formula; space group; functional; result
CsRbAu2Hg2; P-3m1; DFT (r2SCAN); "plasma frequency 3.81 eV; rms Fermi velocity 8.57 ×10⁵ m/s; resistivity times mean free path 30.5 ×10⁻¹⁶ Ω m²; lowest plasma frequency 2.52 eV; highest plasma frequency 4.31 eV; resistivity times mean free path along best axis 25.0 ×10⁻¹⁶ Ω m²"
Ca2Pt4AuSi3; P-4m2; DFT (r2SCAN); "plasma frequency 4.76 eV; rms Fermi velocity 5.67 ×10⁵ m/s; resistivity times mean free path 12.7 ×10⁻¹⁶ Ω m²; lowest plasma frequency 3.84 eV; highest plasma frequency 5.16 eV; resistivity times mean free path along best axis 10.5 ×10⁻¹⁶ Ω m²"
LaCoPdAs2; P4/nmm; DFT (r2SCAN); "plasma frequency 3.90 eV; rms Fermi velocity 5.04 ×10⁵ m/s; resistivity times mean free path 16.8 ×10⁻¹⁶ Ω m²; lowest plasma frequency 2.76 eV; highest plasma frequency 4.36 eV; resistivity times mean free path along best axis 13.2 ×10⁻¹⁶ Ω m²"
BaPdGa3; Cmcm; DFT (r2SCAN); "plasma frequency 3.94 eV; rms Fermi velocity 6.10 ×10⁵ m/s; resistivity times mean free path 20.9 ×10⁻¹⁶ Ω m²; lowest plasma frequency 3.40 eV; highest plasma frequency 4.21 eV; resistivity times mean free path along best axis 17.7 ×10⁻¹⁶ Ω m²"
CsPtNpS3; Cmcm; r2SCAN+rVV10; "plasma frequency 1.73 eV; rms Fermi velocity 3.12 ×10⁵ m/s; resistivity times mean free path 52.3 ×10⁻¹⁶ Ω m²; lowest plasma frequency 0.24 eV; highest plasma frequency 2.85 eV; resistivity times mean free path along best axis 19.8 ×10⁻¹⁶ Ω m²"
Ni5RhPt4; P4/mmm; DFT (r2SCAN); "plasma frequency 6.38 eV; rms Fermi velocity 4.71 ×10⁵ m/s; resistivity times mean free path 6.82 ×10⁻¹⁶ Ω m²; lowest plasma frequency 5.29 eV; highest plasma frequency 6.86 eV; resistivity times mean free path along best axis 5.69 ×10⁻¹⁶ Ω m²"
Sr4GeSi3; Pmm2; DFT (r2SCAN); "plasma frequency 2.22 eV; rms Fermi velocity 4.44 ×10⁵ m/s; resistivity times mean free path 46.8 ×10⁻¹⁶ Ω m²; lowest plasma frequency 1.38 eV; highest plasma frequency 2.94 eV; resistivity times mean free path along best axis 29.0 ×10⁻¹⁶ Ω m²"
Ba4Au3; R-3m; DFT (r2SCAN); "plasma frequency 2.71 eV; rms Fermi velocity 3.76 ×10⁵ m/s; resistivity times mean free path 27.4 ×10⁻¹⁶ Ω m²; lowest plasma frequency 2.65 eV; highest plasma frequency 2.74 eV; resistivity times mean free path along best axis 27.1 ×10⁻¹⁶ Ω m²"
TiVInC; P-6m2; DFT (r2SCAN); "plasma frequency 2.60 eV; rms Fermi velocity 3.10 ×10⁵ m/s; resistivity times mean free path 26.4 ×10⁻¹⁶ Ω m²; lowest plasma frequency 1.86 eV; highest plasma frequency 2.90 eV; resistivity times mean free path along best axis 20.8 ×10⁻¹⁶ Ω m²"
FeCo14Ir; Amm2; DFT (r2SCAN); "plasma frequency 4.83 eV; rms Fermi velocity 3.88 ×10⁵ m/s; resistivity times mean free path 11.2 ×10⁻¹⁶ Ω m²; lowest plasma frequency 4.78 eV; highest plasma frequency 4.89 eV; resistivity times mean free path along best axis 10.6 ×10⁻¹⁶ Ω m²"
RhGa6; C2/c; DFT (r2SCAN); "plasma frequency 4.93 eV; rms Fermi velocity 6.79 ×10⁵ m/s; resistivity times mean free path 15.1 ×10⁻¹⁶ Ω m²; lowest plasma frequency 4.23 eV; highest plasma frequency 5.41 eV; resistivity times mean free path along best axis 13.0 ×10⁻¹⁶ Ω m²"
MgNiRuGe; F-43m; DFT (r2SCAN); "plasma frequency 4.56 eV; rms Fermi velocity 4.80 ×10⁵ m/s; resistivity times mean free path 13.6 ×10⁻¹⁶ Ω m²"
Pd14AuSb; Amm2; DFT (r2SCAN); "plasma frequency 3.13 eV; rms Fermi velocity 2.22 ×10⁵ m/s; resistivity times mean free path 13.7 ×10⁻¹⁶ Ω m²; lowest plasma frequency 2.48 eV; highest plasma frequency 3.41 eV; resistivity times mean free path along best axis 11.9 ×10⁻¹⁶ Ω m²"
Sr2MgAg3Sb4; P-4m2; r2SCAN+rVV10; "plasma frequency 4.32 eV; rms Fermi velocity 12.4 ×10⁵ m/s; resistivity times mean free path 36.5 ×10⁻¹⁶ Ω m²; lowest plasma frequency 0.38 eV; highest plasma frequency 5.28 eV; resistivity times mean free path along best axis 24.6 ×10⁻¹⁶ Ω m²"
Ti4PtIn; C2/m; DFT (r2SCAN); "plasma frequency 3.53 eV; rms Fermi velocity 3.53 ×10⁵ m/s; resistivity times mean free path 14.8 ×10⁻¹⁶ Ω m²; lowest plasma frequency 2.33 eV; highest plasma frequency 4.73 eV; resistivity times mean free path along best axis 8.62 ×10⁻¹⁶ Ω m²"
Mg3Pd2PtZn3; P-62m; DFT (r2SCAN); "plasma frequency 5.87 eV; rms Fermi velocity 7.79 ×10⁵ m/s; resistivity times mean free path 12.0 ×10⁻¹⁶ Ω m²; lowest plasma frequency 5.48 eV; highest plasma frequency 6.06 eV; resistivity times mean free path along best axis 11.8 ×10⁻¹⁶ Ω m²"
Bi3Te2Se; P-3m1; r2SCAN+rVV10; "plasma frequency 0.46 eV; rms Fermi velocity 3.41 ×10⁵ m/s; resistivity times mean free path 858 ×10⁻¹⁶ Ω m²; lowest plasma frequency 0.14 eV; highest plasma frequency 0.55 eV; resistivity times mean free path along best axis 597 ×10⁻¹⁶ Ω m²"
La2Mg3Ga2; C2/m; DFT (r2SCAN); "plasma frequency 3.33 eV; rms Fermi velocity 4.57 ×10⁵ m/s; resistivity times mean free path 22.4 ×10⁻¹⁶ Ω m²; lowest plasma frequency 2.46 eV; highest plasma frequency 4.14 eV; resistivity times mean free path along best axis 17.1 ×10⁻¹⁶ Ω m²"
Sr2Pd6GaAs; R-3m; DFT (r2SCAN); "plasma frequency 0.76 eV; rms Fermi velocity 2.35 ×10⁵ m/s; resistivity times mean free path 254 ×10⁻¹⁶ Ω m²; lowest plasma frequency 0.58 eV; highest plasma frequency 0.84 eV; resistivity times mean free path along best axis 221 ×10⁻¹⁶ Ω m²"
V2W6Al; C2/m; DFT (r2SCAN); "plasma frequency 3.22 eV; rms Fermi velocity 3.02 ×10⁵ m/s; resistivity times mean free path 15.4 ×10⁻¹⁶ Ω m²; lowest plasma frequency 2.87 eV; highest plasma frequency 3.39 eV; resistivity times mean free path along best axis 13.3 ×10⁻¹⁶ Ω m²"
Zr2PS2; R-3m; r2SCAN+rVV10; "plasma frequency 3.59 eV; rms Fermi velocity 5.62 ×10⁵ m/s; resistivity times mean free path 22.2 ×10⁻¹⁶ Ω m²; lowest plasma frequency 1.18 eV; highest plasma frequency 4.31 eV; resistivity times mean free path along best axis 15.4 ×10⁻¹⁶ Ω m²"
La8Ga2Sb; C2/m; DFT (r2SCAN); "plasma frequency 2.20 eV; rms Fermi velocity 2.43 ×10⁵ m/s; resistivity times mean free path 26.5 ×10⁻¹⁶ Ω m²; lowest plasma frequency 1.95 eV; highest plasma frequency 2.53 eV; resistivity times mean free path along best axis 20.4 ×10⁻¹⁶ Ω m²"
La2Au2Ga; P4/mbm; DFT (r2SCAN); "plasma frequency 3.83 eV; rms Fermi velocity 4.64 ×10⁵ m/s; resistivity times mean free path 16.4 ×10⁻¹⁶ Ω m²; lowest plasma frequency 3.41 eV; highest plasma frequency 4.54 eV; resistivity times mean free path along best axis 12.3 ×10⁻¹⁶ Ω m²"
CaCu3P2; C2/m; DFT (r2SCAN); "plasma frequency 2.70 eV; rms Fermi velocity 5.02 ×10⁵ m/s; resistivity times mean free path 36.7 ×10⁻¹⁶ Ω m²; lowest plasma frequency 1.79 eV; highest plasma frequency 3.13 eV; resistivity times mean free path along best axis 28.4 ×10⁻¹⁶ Ω m²"
BaCoNiGe2; I-4m2; DFT (r2SCAN); "plasma frequency 2.86 eV; rms Fermi velocity 4.01 ×10⁵ m/s; resistivity times mean free path 26.4 ×10⁻¹⁶ Ω m²; lowest plasma frequency 1.72 eV; highest plasma frequency 3.28 eV; resistivity times mean free path along best axis 20.6 ×10⁻¹⁶ Ω m²"
Y3ScRh8; R3m; DFT (r2SCAN); "plasma frequency 3.60 eV; rms Fermi velocity 4.19 ×10⁵ m/s; resistivity times mean free path 16.6 ×10⁻¹⁶ Ω m²; lowest plasma frequency 3.50 eV; highest plasma frequency 3.64 eV; resistivity times mean free path along best axis 16.1 ×10⁻¹⁶ Ω m²"
NbAl; Cmmm; DFT (r2SCAN); "plasma frequency 5.48 eV; rms Fermi velocity 6.74 ×10⁵ m/s; resistivity times mean free path 11.8 ×10⁻¹⁶ Ω m²; lowest plasma frequency 4.73 eV; highest plasma frequency 6.20 eV; resistivity times mean free path along best axis 9.99 ×10⁻¹⁶ Ω m²"
CoPtS4; P2/m; r2SCAN+rVV10; "plasma frequency 3.22 eV; rms Fermi velocity 5.12 ×10⁵ m/s; resistivity times mean free path 25.5 ×10⁻¹⁶ Ω m²; lowest plasma frequency 2.46 eV; highest plasma frequency 3.64 eV; resistivity times mean free path along best axis 20.7 ×10⁻¹⁶ Ω m²"
VCo8; I4/mmm; DFT (r2SCAN); "plasma frequency 4.70 eV; rms Fermi velocity 3.87 ×10⁵ m/s; resistivity times mean free path 9.50 ×10⁻¹⁶ Ω m²; lowest plasma frequency 4.45 eV; highest plasma frequency 5.17 eV; resistivity times mean free path along best axis 7.94 ×10⁻¹⁶ Ω m²"
YZr2Cu4Si4; Immm; DFT (r2SCAN); "plasma frequency 3.08 eV; rms Fermi velocity 3.70 ×10⁵ m/s; resistivity times mean free path 21.5 ×10⁻¹⁶ Ω m²; lowest plasma frequency 2.45 eV; highest plasma frequency 3.54 eV; resistivity times mean free path along best axis 15.2 ×10⁻¹⁶ Ω m²"
Rb4AcPa3O12; Im-3m; DFT (r2SCAN); "plasma frequency 2.38 eV; rms Fermi velocity 3.08 ×10⁵ m/s; resistivity times mean free path 29.4 ×10⁻¹⁶ Ω m²; spin polarisation of current -25 %"
LaYPd5Si2; P4/mmm; DFT (r2SCAN); "plasma frequency 3.37 eV; rms Fermi velocity 4.80 ×10⁵ m/s; resistivity times mean free path 22.4 ×10⁻¹⁶ Ω m²; lowest plasma frequency 3.19 eV; highest plasma frequency 3.45 eV; resistivity times mean free path along best axis 20.8 ×10⁻¹⁶ Ω m²"